Computed values

Calculations on ZrNb2 [P63/mmc] with r2SCAN+D4 yield a cell volume V (12 atoms) of 239.4 Å³.

With RPBE, we obtain for Hf2Ti3O10 [R-3m] a conventional cell volume (hexagonal axes) of 463.5 Å³ and a number of formula units Z of 3.

With BEEF-vdW, we obtain for Ta3NbSe3S3 [Pm] a unit cell volume of 195.7 Å³, a number of formula units Z of 1 and a volume per atom of 19.57 Å³.

With MACE-MPA-0 (machine-learned potential), we obtain for LiPSe2 [C2/m] a conventional cell volume of 375.2 Å³, a number of formula units Z of 4 and a volume per atom of 23.45 Å³.

With r2SCAN, we obtain for WFeNi14 [P4/mmm] a unit cell volume of 174.4 Å³ and a number of atoms in the cell of 16.

Calculations on C14H13AgF6N5P [P-1] with r2SCAN+rVV10 yield a volume of the conventional unit cell (80 atoms) of 816.8 Å³.

Calculations on ScGaN2 [R-3m] with LDA yield a unit-cell volume (hexagonal axes, 12 atoms) of 120.2 Å³.

Calculations on RuAl5 [Pmmm] with LDA yield a cell volume V (6 atoms) of 87.61 Å³ and a volume per atom of 14.60 Å³.

Calculations on half-Heusler LiZnAs with r2SCAN+rVV10 yield a unit-cell volume of 203.5 Å³ and a number of formula units Z of 4.

Calculations on GeSi11 [Cm] with PBE yield a cell volume (Z = 2) of 498.4 Å³.

Calculations on CdMnSnS4 [Imma] with r2SCAN yield a unit-cell volume of 623.0 Å³ and a number of atoms in the cell of 28.

With r2SCAN+rVV10, we obtain for HgSn3SbP [P21/m] a unit cell volume of 324.5 Å³ and a number of formula units Z of 2.